{"compound": "C3H10CuO8", "space_group": "P-1", "method": "r2SCAN+rVV10", "band-gap shift per unit pressure [meV/GPa]": -48.0, "calculated volume deformation potential of the band gap a_V [eV]": 1.25, "calculated rate of change of the minimum vertical gap with the natural logarithm of volume [eV]": 1.18, "fractional change in magnetic moment per fractional change in volume": 0.05, "bulk modulus B [GPa]": 25.9}
{"compound": "ZrH2Te", "space_group": "R3m", "method": "r2SCAN", "band-gap shift per unit pressure [meV/GPa]": -18.2, "calculated volume deformation potential of the band gap a_V [eV]": 1.62, "calculated rate of change of the minimum vertical gap with the natural logarithm of volume [eV]": 0.59, "bulk modulus B [GPa]": 88.8}
{"compound": "LaHfSbO6", "space_group": "P312", "method": "r2SCAN", "band-gap shift per unit pressure [meV/GPa]": 30.7, "calculated volume deformation potential of the band gap a_V [eV]": -4.05, "calculated rate of change of the minimum vertical gap with the natural logarithm of volume [eV]": -3.05, "bulk modulus B [GPa]": 132}
{"compound": "Cs7Fe4S8", "space_group": "Cc", "method": "r2SCAN+rVV10", "band-gap shift per unit pressure [meV/GPa]": 21.4, "calculated volume deformation potential of the band gap a_V [eV]": -0.47, "calculated rate of change of the minimum vertical gap with the natural logarithm of volume [eV]": 0.64, "fractional change in magnetic moment per fractional change in volume": 0.10, "bulk modulus B [GPa]": 22.1}
{"compound": "CrSnSe3", "space_group": "R-3", "method": "r2SCAN+rVV10", "band-gap shift per unit pressure [meV/GPa]": -62.1, "calculated volume deformation potential of the band gap a_V [eV]": 1.99, "calculated rate of change of the minimum vertical gap with the natural logarithm of volume [eV]": -0.14, "fractional change in magnetic moment per fractional change in volume": 0.21, "bulk modulus B [GPa]": 32.1}
{"compound": "Mn3Sc3S8", "space_group": "C2/m", "method": "r2SCAN", "band-gap shift per unit pressure [meV/GPa]": -13.4, "calculated volume deformation potential of the band gap a_V [eV]": 1.00, "calculated rate of change of the minimum vertical gap with the natural logarithm of volume [eV]": 0.74, "fractional change in magnetic moment per fractional change in volume": 0.23, "bulk modulus B [GPa]": 75.0}
{"compound": "Ba2LaNbO6", "space_group": "I4/m", "method": "r2SCAN", "band-gap shift per unit pressure [meV/GPa]": 12.5, "calculated volume deformation potential of the band gap a_V [eV]": -1.58, "calculated rate of change of the minimum vertical gap with the natural logarithm of volume [eV]": -3.11, "bulk modulus B [GPa]": 126}
{"compound": "NaAt", "space_group": "Fm-3m", "method": "r2SCAN+rVV10", "band-gap shift per unit pressure [meV/GPa]": 108, "calculated volume deformation potential of the band gap a_V [eV]": -1.85, "calculated rate of change of the minimum vertical gap with the natural logarithm of volume [eV]": -1.85, "bulk modulus B [GPa]": 17.1}